Crystal	Space group	Method	Result
Na3Cd3ReO8	R-3m, No. 166	DFT (r2SCAN)	first-neighbor distance r(Re–O) 1.89 Å; first-neighbor distance r(Cd–O) 2.20 Å; first-neighbor distance r(Na–O) 2.37 Å
CaLa2P2	P4/mbm	r2SCAN+rVV10	first-neighbor distance r(La–P) 2.98 Å; first-neighbor distance r(Ca–P) 2.99 Å
Ca2Fe2O5	Fmmm	r2SCAN+U	first-neighbor distance r(Fe–O) 1.84 Å; first-neighbor distance r(Ca–O) 2.28 Å
Ag4Zn4Ga	I4/mmm, No. 139	DFT (r2SCAN)	closest Zn–Zn contact distance 2.71 Å; first-neighbor distance r(Ag–Ga) 2.77 Å
Ta4Nb3Pt	P4/mmm, No. 123	DFT (r2SCAN)	first-neighbor distance r(Ta–Nb) 2.83 Å; first-neighbor distance r(Ta–Pt) 2.84 Å
BaPd5Ga2	Immm	DFT (r2SCAN)	first-neighbor distance r(Pd–Ga) 2.41 Å; first-neighbor distance r(Ba–Pd) 3.36 Å
AgPd2S3	P-3m1	DFT (r2SCAN)	first-neighbor distance r(Pd–S) 2.33 Å; first-neighbor distance r(Ag–S) 2.77 Å
Sr2Ir4ZnGe3	P-4m2, No. 115	DFT (r2SCAN)	first-neighbor distance r(Ir–Ge) 2.49 Å; first-neighbor distance r(Ir–Zn) 2.52 Å; first-neighbor distance r(Sr–Ir) 3.24 Å
K2Rh2GeO6	C2/m, No. 12	DFT (r2SCAN)	first-neighbor distance r(Ge–O) 1.94 Å; first-neighbor distance r(Rh–O) 2.06 Å; first-neighbor distance r(K–O) 2.66 Å
CsTlSn2Cl6	C2/c, No. 15	r2SCAN+rVV10	first-neighbor distance r(Sn–Cl) 2.50 Å; first-neighbor distance r(Tl–Cl) 3.12 Å; first-neighbor distance r(Cs–Cl) 3.42 Å
Rh2Sn	Pnma, No. 62	DFT (r2SCAN)	first-neighbor distance r(Rh–Sn) 2.64 Å
SrVSi2O7	Cmcm	r2SCAN+U	first-neighbor distance r(Si–O) 1.59 Å; first-neighbor distance r(V–O) 1.61 Å; first-neighbor distance r(Sr–O) 2.66 Å
Mn7B3	P63mc, No. 186	DFT (r2SCAN)	first-neighbor distance r(Mn–B) 2.10 Å
K2B2S7	C2/c	DFT (r2SCAN)	first-neighbor distance r(B–S) 1.91 Å; first-neighbor distance r(K–S) 3.22 Å
HfVSi	P4/nmm, No. 129	DFT (r2SCAN)	first-neighbor distance r(V–Si) 2.54 Å; first-neighbor distance r(Hf–Si) 2.70 Å
AgAu2Zn8	Immm, No. 71	DFT (r2SCAN)	first-neighbor distance r(Au–Zn) 2.66 Å; first-neighbor distance r(Ag–Zn) 2.69 Å
CsLuNiO3	Cmcm, No. 63	r2SCAN+U	first-neighbor distance r(Ni–O) 1.92 Å; first-neighbor distance r(Lu–O) 2.24 Å; first-neighbor distance r(Cs–O) 3.06 Å
eta carbide (Fe2C)	-	DFT (r2SCAN)	first-neighbor distance r(Fe–C) 1.91 Å
K3La3PaS8	R-3m, No. 166	r2SCAN+rVV10	first-neighbor distance r(Pa–S) 2.75 Å; first-neighbor distance r(La–S) 2.89 Å; first-neighbor distance r(K–S) 3.23 Å
Y2Rh6B	Fm-3m	DFT (r2SCAN)	first-neighbor distance r(Rh–B) 2.10 Å; first-neighbor distance r(Y–Rh) 2.89 Å
Zr2TiPdN	P4/mmm, No. 123	DFT (r2SCAN)	first-neighbor distance r(Ti–N) 2.02 Å; first-neighbor distance r(Zr–N) 2.24 Å; first-neighbor distance r(Zr–Pd) 3.01 Å
YTaC2	R-3m	DFT (r2SCAN)	first-neighbor distance r(Ta–C) 2.26 Å; first-neighbor distance r(Y–C) 2.48 Å
Ta4Nb3Ru	P4/mmm, No. 123	DFT (r2SCAN)	first-neighbor distance r(Ta–Ru) 2.78 Å; first-neighbor distance r(Ta–Nb) 2.82 Å
Ra3ZnGe2O8	P-3m1, No. 164	DFT (r2SCAN)	first-neighbor distance r(Ge–O) 1.72 Å; first-neighbor distance r(Zn–O) 2.17 Å; first-neighbor distance r(Ra–O) 2.59 Å